With optB86b-vdW, we obtain for Ni$_2$CuAl$_3$ intermetallic (space group Cmmm) a volume of the unit cell (12 atoms) of 147.2 Å³.

Calculations on MgCd3S2Se2 (space group R-3m) with r2SCAN+SOC yield a volume of the unit cell (hexagonal axes, 24 atoms) of 503.4 Å³.

With WC, we obtain for SrMgAg intermetallic (space group I4/mmm) a volume of the unit cell of 330.6 Å³, a number of atoms in the cell of 12 and a volume per atom of 27.55 Å³.

Calculations on CeNbRu$_2$ intermetallic (space group P4/mmm) with r2SCAN meta-GGA yield a volume of the unit cell (Z = 1) of 71.60 Å³ and a volume per atom of 17.90 Å³.

With r2SCAN meta-GGA, we obtain for Rb2SrCdSb2 (space group P-4m2) a volume of the unit cell (6 atoms) of 235.4 Å³ and a volume per atom of 39.23 Å³.

Calculations on TiPdIn intermetallic (space group P6$_3$/mmc) with r2SCAN meta-GGA yield a volume of the unit cell of 104.3 Å³ and a number of formula units Z of 2.

Calculations on In$_6$WO$_{12}$ (indium tungsten oxide) (space group R$\bar{3}$) with r2SCAN meta-GGA yield a volume of the unit cell (hexagonal axes, Z = 3) of 702.2 Å³.

Calculations on SrHfO3 (space group P4/mbm) with BLYP yield a volume of the unit cell (10 atoms) of 144.4 Å³ and a volume per atom of 14.44 Å³.

Calculations on Ta2GaC (space group R-3m) with HSE06 hybrid DFT yield a volume of the unit cell (hexagonal axes, 12 atoms) of 172.5 Å³.

Calculations on NiInBi (space group P63mc) with MS-B86bl yield a volume of the unit cell of 132.8 Å³ and a number of formula units Z of 2.

Calculations on WCu$_7$ intermetallic (space group Fm$\bar{3}$m) with PET-OMat-S (machine-learned potential) yield a volume of the unit cell of 404.2 Å³ and a number of atoms in the cell of 32.

Calculations on TiNi$_2$Al$_5$ intermetallic (space group I4/mmm) with HSE12s yield a volume of the unit cell of 217.6 Å³, a number of formula units Z of 2 and a volume per atom of 13.60 Å³.

With SevenNet-l3i5 (machine-learned potential), we obtain for Ga$_3$B$_2$N$_5$ (space group I$\bar{4}$m2) a volume of the unit cell of 183.5 Å³, a number of atoms in the cell of 20 and a volume per atom of 9.177 Å³.

With vdW-DF2, we obtain for LaNaS$_2$ (lanthanum sodium sulfide) (space group R3m) a volume of the unit cell (hexagonal axes) of 334.3 Å³ and a number of formula units Z of 3.

With r2SCAN+U, we obtain for LiFeF$_4$ (lithium iron fluoride) (space group P2$_1$2$_1$2) a volume of the unit cell (12 atoms) of 130.3 Å³.

With r2SCAN meta-GGA, we obtain for Cs3Mn2Fe4As6 (space group Immm) a volume of the unit cell (Z = 2) of 756.9 Å³ and a volume per atom of 25.23 Å³.

With r2SCAN meta-GGA, we obtain for KRa2LaO4 (space group Cmmm) a volume of the unit cell of 340.5 Å³ and a number of formula units Z of 2.

Calculations on Ca2MgWO6 (space group Fm-3m) with DFT (PBEsol) yield a volume of the unit cell (40 atoms) of 470.9 Å³.

With r2SCAN meta-GGA, we obtain for CsRbSc4Hf6N12 (space group P2/m) a volume of the unit cell of 314.9 Å³, a number of formula units Z of 1 and a volume per atom of 13.12 Å³.

With HSE06 hybrid DFT, we obtain for ZnAlSbSe (space group Cc) a volume of the unit cell of 418.4 Å³ and a number of formula units Z of 4.

With DFT (PBEsol), we obtain for HfZrC2 (space group P4/mmm) a volume of the unit cell of 49.88 Å³ and a number of atoms in the cell of 4.

With HSE06 hybrid DFT, we obtain for Ca$_2$CoNiN$_2$ (calcium cobalt nickel nitride) (space group Pmmm) a volume of the unit cell of 87.29 Å³, a number of formula units Z of 1 and a volume per atom of 14.55 Å³.

Calculations on SrMgCdN$_2$ (strontium magnesium cadmium nitride) (space group I4mm) with MACE-MPA-0 (machine-learned potential) yield a volume of the unit cell of 176.9 Å³ and a number of formula units Z of 2.

Calculations on K$_2$Li$_2$ZrSe$_4$ (potassium lithium zirconium selenide) (space group C2/m) with r2SCAN+D3(BJ)-ATM yield a volume of the unit cell of 431.2 Å³ and a number of atoms in the cell of 18.

With r2SCAN meta-GGA, we obtain for ZnB4O7 (space group Cmcm) a volume of the unit cell of 361.9 Å³ and a number of formula units Z of 4.

With r2SCAN+D3(BJ), we obtain for C$_6$H$_6$BIO$_2$ (space group P$\bar{1}$) a volume of the unit cell (32 atoms) of 375.1 Å³.

With HSE06+D3, we obtain for natrotantite (Na$_2$Ta$_4$O$_{11}$) a volume of the unit cell (hexagonal axes) of 1195 Å³ and a number of atoms in the cell of 102.

Calculations on NbRuPdCu (space group Pmmm) with DFT (PBEsol) yield a volume of the unit cell of 56.09 Å³, a number of atoms in the cell of 4 and a volume per atom of 14.02 Å³.

With PET-OMat-S (machine-learned potential), we obtain for Mn$_3$Cu$_2$Zn$_3$ intermetallic (space group Immm) a volume of the unit cell (16 atoms) of 211.3 Å³.

With r2SCAN+rVV10, we obtain for Ta3As2Te2 (space group R-3m) a volume of the unit cell (hexagonal axes, Z = 3) of 445.8 Å³ and a volume per atom of 21.23 Å³.

With r2SCAN meta-GGA, we obtain for La$_7$Pt$_3$ intermetallic (space group P6$_3$mc) a volume of the unit cell (20 atoms) of 613.7 Å³.

Calculations on CaMnB4 (space group Pbam) with r2SCAN meta-GGA yield a volume of the unit cell of 231.8 Å³ and a number of atoms in the cell of 24.